triclinic Cu3Fe4V6O24 in #1 was studied in r2SCAN+U and HSE06, where its wavenumber of the most intense infrared band equals 674 cm-1, its intensity of the strongest infrared line equals 8919 km/mol, its sum of IR intensities equals 45719 km/mol and its highest LO frequency of the IR-active modes equals 1032 cm-1.
FeTa2F12 in P-1 was studied in r2SCAN+U+rVV10 and HSE06, where its wavenumber of the most intense infrared band equals 555 cm-1, its intensity of the strongest infrared line equals 939 km/mol, its sum of IR intensities equals 4212 km/mol and its highest LO frequency of the IR-active modes equals 741 cm-1.
K3SmAs2S8 in C2/c was studied in r2SCAN+rVV10 and r2SCAN, where its wavenumber of the most intense infrared band equals 449 cm-1, its intensity of the strongest infrared line equals 509 km/mol, its sum of IR intensities equals 2815 km/mol and its highest LO frequency of the IR-active modes equals 469 cm-1.
LaAg(CO3)2 in C2/c was studied in r2SCAN meta-GGA, where its wavenumber of the most intense infrared band equals 1363 cm-1, its intensity of the strongest infrared line equals 2956 km/mol, its sum of IR intensities equals 8493 km/mol and its highest LO frequency of the IR-active modes equals 1596 cm-1.
Sr2CrN3 in P-1 was studied in r2SCAN meta-GGA, where its wavenumber of the most intense infrared band equals 768 cm-1, its intensity of the strongest infrared line equals 1807 km/mol, its sum of IR intensities equals 5306 km/mol and its highest LO frequency of the IR-active modes equals 900 cm-1.
MgPd2F8 in C2/m was studied in r2SCAN and HSE06, where its wavenumber of the most intense infrared band equals 563 cm-1, its intensity of the strongest infrared line equals 783 km/mol, its sum of IR intensities equals 3210 km/mol and its highest LO frequency of the IR-active modes equals 667 cm-1.
hexagonal CdTe (cadmium(II) telluride) in #181 was studied in r2SCAN+rVV10 and r2SCAN, where its wavenumber of the most intense infrared band equals 141 cm-1, its intensity of the strongest infrared line equals 176 km/mol, its sum of IR intensities equals 324 km/mol and its highest LO frequency of the IR-active modes equals 168 cm-1. In the lab, CdTe (F-43m) shows a zone-centre LO phonon of 167 cm⁻¹ (293 K).
Within r2SCAN meta-GGA, KTb2CuS4 in Cmcm is found to have a wavenumber of the most intense infrared band of 188 cm-1, an intensity of the strongest infrared line of 1024 km/mol, a sum of IR intensities of 3036 km/mol and a highest LO frequency of the IR-active modes of 334 cm-1.
monoclinic Sr3CoRhO6 in #15 was studied in r2SCAN+U and HSE06, where its wavenumber of the most intense infrared band equals 520 cm-1, its intensity of the strongest infrared line equals 1063 km/mol, its sum of IR intensities equals 7037 km/mol and its highest LO frequency of the IR-active modes equals 657 cm-1.
PdPt3S8 in R-3m was studied in r2SCAN+rVV10 and r2SCAN, where its wavenumber of the most intense infrared band equals 317 cm-1, its intensity of the strongest infrared line equals 1193 km/mol, its sum of IR intensities equals 1469 km/mol and its highest LO frequency of the IR-active modes equals 333 cm-1.
tetragonal BaCaF4 in #123 was studied in r2SCAN meta-GGA, where its wavenumber of the most intense infrared band equals 185 cm-1, its intensity of the strongest infrared line equals 836 km/mol, its sum of IR intensities equals 1510 km/mol and its highest LO frequency of the IR-active modes equals 410 cm-1.
Within r2SCAN meta-GGA, tetragonal SrMgSi2P4 in #82 is found to have a wavenumber of the most intense infrared band of 449 cm-1, an intensity of the strongest infrared line of 1420 km/mol, a sum of IR intensities of 4681 km/mol and a highest LO frequency of the IR-active modes of 534 cm-1.